DFT results

Task: estimate the r2SCAN meta-GGA result for ScNi$_{15}$Ge$_{4}$ (P4/mmm).
Answer: Sc 3d partial density of states at the Fermi level per eV per Sc atom 0.13, Ni 3d partial density of states at the Fermi level per eV per Ni atom 0.71, Ge 4s partial density of states at the Fermi level per eV per Ge atom 0.020 and Ge 4p partial density of states at the Fermi level per eV per Ge atom 0.13